With SG4, we obtain for V6MoW3 [Amm2] a unit cell volume of 279.7 Å³ and a number of formula units Z of 2. With DFT-PBEsol, we obtain for ZrMoCSn [Pmm2, #25] a unit cell volume of 74.50 Å³ and a number of atoms in the cell of 4. With DFT-r2SCAN, we obtain for TiTa7Fe4Ir6Sn8 [P-4m2, #115] a unit cell volume of 473.5 Å³ and a number of atoms in the cell of 26. Calculations on AuZn3 [Pm-3n] with DFT-r2SCAN yield a unit cell volume (32 atoms) of 483.8 Å³. Calculations on cesium nitrite [Cm, #8] with DFT-PBEsol yield a unit cell volume (8 atoms) of 190.1 Å³. With DFT-r2SCAN, we obtain for AgAl2 [Fm-3m, #225] a unit cell volume of 220.7 Å³ and a number of atoms in the cell of 12. Calculations on V6WNb [P4/mmm, #123] with DFT-PBEsol yield a unit cell volume (8 atoms) of 111.5 Å³. Calculations on Sr3OS2 [P-3m1, #164] with DFT-HSE06 yield a unit cell volume (Z = 1) of 142.5 Å³ and a volume per atom of 23.75 Å³. Calculations on PbO-type iron telluride with DFT-PBEsol yield a unit cell volume of 81.88 Å³ and a number of atoms in the cell of 4. With r2SCAN+U, we obtain for Sr2YFe3O8 [P4/mmm] a unit cell volume of 174.9 Å³ and a number of atoms in the cell of 14. Calculations on SnMg3O4 [P-4m2] with MACE-MPA-0 (machine-learned potential) yield a unit cell volume (8 atoms) of 110.7 Å³. Calculations on MgScO(BO3) [C2/m, #12] with DFT-PBE yield a unit cell volume of 296.5 Å³ and a number of atoms in the cell of 28. Calculations on Ba2Ca2LiZn [Amm2, #38] with PET-OMat-S (machine-learned potential) yield a unit cell volume (Z = 2) of 491.1 Å³ and a volume per atom of 40.93 Å³. Calculations on NiCu3Al2 [Cmmm, #65] with r2SCAN+rVV10 yield a unit cell volume (12 atoms) of 143.8 Å³ and a volume per atom of 11.99 Å³. Calculations on LaYGeSe [R3m, #160] with DFT-PBEsol yield a unit cell volume (hexagonal axes, Z = 3) of 315.2 Å³. With DFT-r2SCAN, we obtain for Ag2ScSn [P4/mmm, #123] a unit cell volume (Z = 1) of 79.56 Å³ and a volume per atom of 19.89 Å³. With HISS, we obtain for V4Au3 [P6/mmm, #191] a unit cell volume of 108.5 Å³, a number of atoms in the cell of 7 and a volume per atom of 15.50 Å³. With CHGNet 0.3.0 (machine-learned potential), we obtain for WTiO4 [Cmmm, #65] (remark: doubtful: it relaxed to a cell whose proportions differ from the given one's by over 8%) a unit cell volume (12 atoms) of 138.5 Å³. With DFT-PBEsol, we obtain for Hg3SSeTe [Imm2, #44] a unit cell volume of 354.8 Å³ and a number of formula units Z of 2. Calculations on gold [Fm-3m, #225] with DFT-r2SCAN yield a unit cell volume (4 atoms) of 70.28 Å³. With rev-vdW-DF2, we obtain for TaNbSe2Te2 [P3m1, #156] a unit cell volume (6 atoms) of 151.7 Å³. Calculations on BaPb2 [Pnma, #62] with DFT-r2SCAN yield a unit cell volume (24 atoms) of 931.0 Å³. Calculations on Sr2Pb2SiGe [Imma] with MACE-MPA-0 (machine-learned potential) yield a unit cell volume (24 atoms) of 741.4 Å³. Calculations on In2Ga2N3As [Pm, #6] with DFT-PBE yield a unit cell volume of 132.0 Å³, a number of formula units Z of 1 and a volume per atom of 16.50 Å³.